First-principles data

| formula | symmetry | case | theory | remark | result |
|---|---|---|---|---|---|
| Li2AgI3 | Cc | - | r2SCAN+rVV10 | - | energy above hull 10 meV/atom; cohesive energy 2.79 eV/atom; density 4.25 g/cm³; formation energy with spin-orbit coupling -0.974 eV/atom |
| MgNiCu | Imma | - | r2SCAN meta-GGA | - | elastic constant (C11) 200 GPa; elastic constant (C12) 74.8 GPa; elastic constant (C13) 87.8 GPa; elastic constant (C22) 188 GPa; elastic constant (C23) 99.3 GPa; elastic constant (C33) 177 GPa |
| NiV$_2$O$_6$ (nickel metavanadate) | No. 15 | evaluated at temperature T = 300 K | r2SCAN+U | - | lattice thermal conductivity within one 100 nm grain (a) 2.4 W/(m K); lattice thermal conductivity within one 100 nm grain (b) 2.4 W/(m K); lattice thermal conductivity within one 100 nm grain (c) 4.0 W/(m K) |
| ZnCN$_2$ (zinc cyanamide) | No. 166 | - | r2SCAN meta-GGA | - | shear modulus 33.7 GPa; Young's modulus 92.6 GPa; Poisson ratio 0.38; density 4.13 g/cm³; hydrostatic bulk modulus 113 GPa; universal anisotropy index 6.5 |
| MnAl2Se2S2 | C2 | - | r2SCAN meta-GGA | - | calculated least direct gap 2.85 eV |
| Ni$_{14}$MnSb | No. 123 | - | r2SCAN meta-GGA | - | magnetisation 0.79 T; spin polarisation at Fermi level -72 % |
| Y6Rh5Ga | Immm | (001) surface, 21.7 Å film | HSE06 hybrid DFT | - | calculated band gap 0.00 eV |
| monolayer phosphorene on Sb(01-12) | - | - | r2SCAN+rVV10 | - | unrelaxed work of separation 0.412 J/m²; spacing 3.345 Å; work function of the contact 4.300 eV; change of vacuum level on adding the sheet 0.209 eV |
| Sn$_2$Sc$_2$Y$_2$N | No. 139 | - | r2SCAN meta-GGA | - | site moments (Y) 0.08 μB; site moments (Sc) 0.12 μB; site moments (Sn) -0.04 μB |
| NiMnCo$_2$Fe$_4$ | No. 47 | SL with (m, n) = (1, 1) | WC | doubtful | density of states within about 0.4 eV of the Fermi level 1.304 states/eV per atom; spin polarisation near the Fermi level -0.43 %; largest spin moment on one atom 2.233 μB |
| CuPd (110) on a NaF (110) (rock salt type) substrate | - | - | r2SCAN+rVV10 | this method failed a lab check: a work of adhesion's change between two substrates | work of separation 0.64 J/m²; work of adhesion (at most twice the metal's surface energy) 0.64 J/m²; contact angle 132 degrees |
| GdNaCs$_2$P$_2$ | No. 72 | - | r2SCAN+rVV10 | - | formation energy -0.87 eV per atom |
| MgZn2TeO6 | C2/c | - | r2SCAN meta-GGA | - | rms displacement at 298 K (Mg, a) 0.090 Å; rms displacement at 298 K (Mg, b) 0.069 Å; rms displacement at 298 K (Mg, c) 0.067 Å; rms displacement at 298 K (Zn, a) 0.079 Å; rms displacement at 298 K (Zn, b) 0.080 Å; rms displacement at 298 K (Zn, c) 0.078 Å |
| Ga2ScB2N5 | R3m | - | DFT (PBEsol) | - | mean electron effective mass 3.44 electron masses |
| AlGa$_3$Sr$_3$(001) | No. 12 | SrGa-terminated, with SrGa and Sr beneath | r2SCAN meta-GGA | - | outer atoms move out from slab middle (Sr) 0.14 Å; outer atoms move out from slab middle (Ga) -0.27 Å |
| Ta3MoMn8 | P3m1 | - | r2SCAN meta-GGA | - | plasma frequency 1.52 eV; rms Fermi velocity 1.36 ×10⁵ m/s; resistivity times mean free path 31.6 ×10⁻¹⁶ Ω m²; lowest plasma frequency 1.37 eV; highest plasma frequency 1.76 eV; resistivity times mean free path along best axis 24.3 ×10⁻¹⁶ Ω m² |
| Tc$_2$RaO$_8$ | No. 12 | - | r2SCAN meta-GGA | - | electron density of states mass 7.2 m_e; effective density of conduction states at 300 K 4.9e+20 per cm³; distance to the next conduction band 0.02 eV; hole mass 3.6 m_e; hole density of states mass 8.8 m_e; effective density of valence states at 300 K 6.6e+20 per cm³ |
| Cu6Au5Zn | Immm | - | r2SCAN meta-GGA | - | mean Bader basin volume (Cu) 11.3 Å³; mean Bader basin volume (Au) 18.2 Å³; mean Bader basin volume (Zn) 11.9 Å³ |
| Ni$_2$FeTe | No. 63 | - | r2SCAN meta-GGA | the magnetic order is undecided | largest atomic moment 3.13 μB; magnetisation 0.72 T; size of the spin polarisation at Fermi level 21 %; lead of parallel spins over the best other order 0.0 meV per magnetic atom |
| sodium calcium manganese chloride (NaCaMnCl5) | C2/c, #15 | - | r2SCAN+U+rVV10 shifted to the HSE06 gap | - | refractive index at 589 nm (nearly perpendicular to the bc plane) 1.66; refractive index at 589 nm (at 5° from c) 1.67; refractive index at 589 nm (along b) 1.68 |
| Pt$_2$Ba$_6$Br$_3$Cl | No. 12 | - | r2SCAN+rVV10 | - | electrons per atom (filled shells, Ba 5p) 5.9; band centre from the Fermi level (filled shells, Ba 5p) -14.64 eV; electrons per atom (filled shells, Pt 5d) 9.5; band centre from the Fermi level (filled shells, Pt 5d) -3.22 eV; electrons per atom (filled shells, Br 4p) 5.8; band centre from the Fermi level (filled shells, Br 4p) -5.89 eV |
| Ga$_3$La$_2$NaGeAs$_4$O$_2$ | No. 11 | - | HSE06 hybrid DFT | - | volume 21.9 Å³ per atom |
| BaSiP$_2$O$_8$ | No. 12 | oxygen vacancy, Wyckoff position 4i (0.32, 0, 0.88) | DD-RSH-CAM | further charges may be stable | transition level above valence band (+2/0) 4.65 eV; transition level below conduction band (+2/0) 5.25 eV; transition level above valence band (0/-2) 8.71 eV; transition level below conduction band (0/-2) 1.19 eV |
| Ga$_5$Rh$_6$Sc | No. 65 | - | HSE06 hybrid DFT | - | density of states within about 0.4 eV of the Fermi level 0.243 states/eV per atom |